Simulation summary

formula & space group & method & remark & result \\
\hline
rubidium thulium tin iodide RbTmSnI6 & P312 & hybrid DFT (HSE06) & 4f levels left out & calculated energy gap 3.58 eV \\
cerium manganese iridium silicide CeMnIrSi2 & I-4m2 & DFT (r2SCAN) & - & cerium 5d density of states at the Fermi energy per eV per cerium atom 0.39; cerium 4f density of states at the Fermi energy per eV per cerium atom 1.83; manganese 3d density of states at the Fermi energy per eV per manganese atom 0.34; iridium 5d density of states at the Fermi energy per eV per iridium atom 0.33; silicon 3p density of states at the Fermi energy per eV per silicon atom 0.15 \\